Compound, Space group, Method, Remark, "E_ads(dissociated H₂, adjacent fragments, r2SCAN) [eV]"
CaNiGa₄(112), #63, DFT (r2SCAN), "on (112), next to Ca, Ga and Ni", -0.79